Computed values

Compound, Symmetry, Functional, Calculated widest gap near the Fermi level [eV], Calculated gap between filled and empty levels [eV]
Rb2Zn3S4, Ibam, M08-SO, 5.362, 5.362